- TaBP2O9 [Cc]: r2SCAN total magnetic moment 0.00 μB per formula unit
- tetragonal Nb10FeRe [I4/mmm, no. 139]: PBEsol+SOC total magnetic moment 0.44 μB per formula unit
- trigonal Sc6F [P-31m, no. 162]: r2SCAN (remark: the magnetic order is undecided) total magnetic moment 2.41 μB per formula unit
- hexagonal CoAu2Te5 [P-6m2, no. 187]: r²SCAN+rVV10 total magnetic moment 0.00 μB per formula unit
- tetragonal Fe5SiB2 [I4/mcm, no. 140]: PBE total magnetic moment 8.69 μB per formula unit
- rhombohedral vanadium ditelluride [R3m, no. 160]: vdW-DF2 (remark: other calculations of this phase find no net moment) total magnetic moment 0.90 μB per formula unit
- RbCoO2 [Ama2]: r²SCAN+U total magnetic moment 0.00 μB per formula unit
- HoNiC2 [Amm2]: r2SCAN (remark: 4f moments left out) total magnetic moment 0.00 μB per formula unit
- cubic MnZn3O4 [P-43m, no. 215]: LDA (remark: other calculations of this phase find no net moment) total magnetic moment 4.97 μB per formula unit
- CuInTe2 [I-42d]: PBE total magnetic moment 0.00 μB per formula unit
- hexagonal ZnInF3 [P6_3/mmc, no. 194]: r2SCAN total magnetic moment 0.00 μB per formula unit
- monoclinic V2MoF8 [C2/m, no. 12]: r²SCAN+U total magnetic moment 0.00 μB per formula unit
- LiMoF4 [Cmmm]: r²SCAN+U (remark: the magnetic order is undecided) total magnetic moment 3.0 μB per formula unit
- monoclinic YNi3Si2 [C2/m, no. 12]: r2SCAN total magnetic moment 0.31 μB per formula unit
- tetragonal Nd2FeCoO6 [P4/mmm, no. 123]: revTPSS (remark: doubtful: the cells may be in different spin or electronic states, so their differences needn't come from the stated change; another spin order may be lower) total magnetic moment 10.13 μB per formula unit
- rhombohedral Pr4GaSe3 [R-3m, no. 166]: r2SCAN (remark: 4f moments left out) total magnetic moment 0.00 μB per formula unit